Task: estimate the GGA-PBEsol result for TaTc2Ga (Fm-3m).
Answer: density 12.51 g/cm³ and states at Fermi level 1.09 per eV per atom

Q: What does r²SCAN give for Ru3Sn7 (Im-3m)?
A: The mismatch between the filled Ru d states and palladium's is 0.39 eV.